Simulation summary

Compound, Space group, System, Theory, Remark, Magnetic moment per atom [μB/atom], observed
α-molybdenum disilicide, "I4/mmm, #139", -, r2SCAN, -, 0.00, -
hexagonal Ba3CoN3, "P6_3/m, #176", -, r2SCAN, -, 0.00, -
RuCo6Ni, P4/mmm, -, LDA (VWN), -, 1.14, -
Sc8MnZn2, C2/m, -, r2SCAN, -, 0.00, -
cubic LaFeO3, Pm-3m, -, PBEsol, -, 0.54, "LaFeO3 (orthorhombic perovskite, Pnma): saturation moment per atom = 0.0088 μB (single crystal, in a saturating field, weak ferromagnetic moment of canted antiferromagnet)"
Fr2Mn2BrCl5, Amm2, +0.8% uniaxial strain along [100], MVS, not the ground state, 1.00, -
trigonal VTe2 (vanadium ditelluride), "P-3m1, #164", -, r2SCAN+rVV10, -, 0.43, -
monoclinic Ga2Ge3O9, "Cm, #8", -, HSE06, -, 0.00, -
trigonal HgInNpI6, "P312, #149", -, r2SCAN+U, -, 0.44, -
cubic UFe2In, "Fm-3m, #225", -, r2SCAN+SOC, doubtful, 0.39, -
tetragonal CoPt5Zn4, "P4/mmm, #123", (001) plane strained biaxially by +0.5%, r2SCAN, -, 0.25, -
orthorhombic CeIrSb, "Pnma, #62", -, r2SCAN, -, 0.00, -